According to r2SCAN, SrAg3Au (space group Cmcm) has a wavelength of the reflectance dip of 690 nm and a reflectance at the local minimum of the reflection spectrum of 64 %.
At the r2SCAN level, tetragonal HfPt9Zr2 (space group P4/mmm, tetragonal) shows a wavelength of the reflectance dip of 540 nm and a reflectance at the local minimum of the reflection spectrum of 54 %.